Calculated properties

With r2SCAN, for one domain at 0 K, we obtain for Rb₂W₄O₁₃ (rubidium tungsten oxide) [P6] a size of the longitudinal piezoelectric coefficient d along c of 44.5 pC/N.

Calculations on HoCuSnCl₆ (holmium copper tin chloride) [P3] with r2SCAN, for one domain at 0 K yield a size of the longitudinal piezoelectric coefficient d along c of 48.1 pC/N.

With r2SCAN, for one domain at 0 K, we obtain for Be3TaBO7 [R3m] a size of the longitudinal piezoelectric coefficient d along c of 0.5 pC/N.

Calculations on Zr₃SnO₈ (zirconium tin oxide) [P2] with r2SCAN, for one domain at 0 K yield a size of the longitudinal piezoelectric coefficient d along c of 0.0 pC/N.

With a symmetry test for piezoelectricity, we obtain for K₂SnF₆ (potassium tin fluoride) [P-3m1] a size of the longitudinal piezoelectric coefficient d along c of 0.0 pC/N, a largest coupling of a longitudinal thickness vibration of 0.0 %, a largest longitudinal piezoelectric strain coefficient of 0.0 pC/N, a largest longitudinal piezoelectric stress coefficient of 0.00 C/m², a largest transverse coefficient e31,f of a clamped film of 0.00 C/m² and a largest longitudinal piezoelectric voltage coefficient of 0 mV m/N.

With r2SCAN, for one domain at 0 K, we obtain for CaAlSiN₃ [Cc] a size of the longitudinal piezoelectric coefficient d along c of 1.7 pC/N.

With r2SCAN+rVV10, for one domain at 0 K, we obtain for NaLi3I4 [Pca21] a size of the longitudinal piezoelectric coefficient d along c of 39.8 pC/N.

With PBEsol, for one domain at 0 K, we obtain for CaTa₂O₆ (calcium tantalum oxide) [Pmc2₁] a size of the longitudinal piezoelectric coefficient d along c of 9.7 pC/N.

Calculations on Hf₃GeO₈ [I-42m] with r2SCAN, for one domain at 0 K yield a size of the longitudinal piezoelectric coefficient d along c of 0.0 pC/N.

With r2SCAN, for one domain at 0 K, we obtain for LiMgH₃ (lithium magnesium hydride) [Pna2₁] a size of the longitudinal piezoelectric coefficient d along c of 4.3 pC/N.

With PBEsol, for one domain at 0 K, we obtain for LiNbO3-type MgTiO3 [R3c] a size of the longitudinal piezoelectric coefficient d along c of 8.4 pC/N.

With r2SCAN+rVV10, for one domain at 0 K, we obtain for RbNa₂Nb₃O₉ (rubidium sodium niobium oxide) [Pmc2₁] a size of the longitudinal piezoelectric coefficient d along c of 19.7 pC/N.

Calculations on Ba2CaBr6 [P-62m] with r2SCAN+rVV10, for one domain at 0 K yield a size of the longitudinal piezoelectric coefficient d along c of 0.0 pC/N.

Calculations on MoO₂F₂ [Cc] with r2SCAN, for one domain at 0 K yield a size of the longitudinal piezoelectric coefficient d along c of 24.0 pC/N.

With r2SCAN, for one domain at 0 K, we obtain for Li₄(BH₄)Cl₃ [Cc] a size of the longitudinal piezoelectric coefficient d along c of 18.2 pC/N.

Calculations on Cs₃NbF₈ (cesium niobium fluoride) [I-42m] with r2SCAN, for one domain at 0 K yield a size of the longitudinal piezoelectric coefficient d along c of 0.0 pC/N.